Simulation summary

Calculations on Mn<sub>Cu</sub> in Cu2 Mo1 Se4 (P-42m) with r2SCAN+rVV10 with HSE06 band edges yield a transition level above valence band (0/-1) of 1.14 eV and a transition level below conduction band (0/-1) of 0.22 eV.
Calculations on Ca6 S8 Zr1 (Fm-3m) with r2SCAN yield an energy above hull of 0.0 meV/atom, a cohesive energy of 5.12 eV/atom and a density of 2.70 g/cm³.
Calculations on Nb3SI7 (P21/c) with r2SCAN+rVV10 yield an energy above hull of 12 meV/atom, a cohesive energy of 3.81 eV/atom, a density of 5.26 g/cm³ and a formation energy with spin-orbit coupling of -0.748 eV/atom.
With r2SCAN, we obtain for Ca4 Hf4 O11 (Pm) (at 600 K) a cubic forces at classical thermal displacements percent of harmonic of 22, a four phonon percent of heat carrying phonons scattering of 20 and a tunnelling percent of conductivity of 38.
With r2SCAN, we obtain for Pd4AuGa (Cmmm) (remark: metallic, and in good metals electrons carry most of the heat) a bulk over shear modulus of 4.95, a longitudinal sound speed of 4.12 km/s, a transverse sound speed of 1.64 km/s, a mean sound speed of 1.86 km/s, a Debye temperature of 224 K and a minimum lattice thermal conductivity of 0.67 W/(m K).
Calculations on C4H8AgFN8 (P-1) with r2SCAN+rVV10 yield a nearest neighbours (N–H) of 1.01 Å, a nearest neighbours (C–N) of 1.17 Å, a nearest neighbours (H–F) of 1.70 Å and a nearest neighbours (Ag–N) of 2.08 Å.
Calculations on Cs3 O8 Tl1 V2 (P-3m1) with r2SCAN yield a calculated least direct gap with spin-orbit coupling of 2.96 eV.
Calculations on C3 O1 Se4 Y8 (R-3m) with r2SCAN yield a states at the Fermi level per eV per atom of its element (Y 4d) of 0.44, a states at the Fermi level per eV per atom of its element (C 2p) of 0.066, a states at the Fermi level per eV per atom of its element (O 2p) of 0.031 and a states at the Fermi level per eV per atom of its element (Se 4p) of 0.056.